## Sr2ZrTiO6 (P4mm, no. 99)
PBE+rVV10L results
unit cell volume: 133.9 Å³
number of atoms in the cell: 10